[MACE-MPA-0 (machine-learned potential)] orthorhombic GaIn3P3As (space group No. 38): volume of the conventional unit cell = 414.8 Å³, number of formula units Z = 2